ZrOTe (P4/nmm) by r2SCAN+D3 → V/N 20 Å3/atom
C12H22ClNO4 (P21) by r2SCAN+rVV10 → V/N 8 Å3/atom
BaHfSi3O9 (P-6c2), conduction electrons by HSE06 with spin–orbit coupling → Seebeck coefficient (1e+18 cm⁻³ doping, 300 K) -432 uV/K, Seebeck coefficient (1e+19 cm⁻³ doping, 300 K) -238 uV/K, Seebeck coefficient (1e+20 cm⁻³ doping, 300 K) -81 uV/K, Seebeck coefficient (1e+21 cm⁻³ doping, 300 K) -63 uV/K
BiPO4 (P2_1/m), calculated at 300 K by r2SCAN meta-GGA → frequency below which phonons contribute 50% of κL in 100 nm grains 63 cm-1, frequency below which phonons contribute 90% of κL in 100 nm grains 321 cm-1